With PET-MAD, on structures that it relaxed and DFT didn't, we obtain for a (001)-oriented surface of Hf3InGaN2 in P2/m, no. 10 (remark: on (001), O next to Ga and In, H to Ga) a MLIP energy of adjacent coadsorbed H2O fragments (MLIP-relaxed structures) of -0.88 eV.